Mn₆OF₁₁ (space group #5) was studied in r2SCAN+U, where its B/G ratio equals 3.19, its longitudinal elastic wave velocity (vl) equals 6.05 km s⁻¹, its shear-wave speed cs equals 2.85 km s⁻¹, its average sound speed v_avg equals 3.20 km s⁻¹, its Debye temperature (ΘD) equals 408 K and its minimal lattice thermal conductivity (k_min) equals 1.2 W/m-K.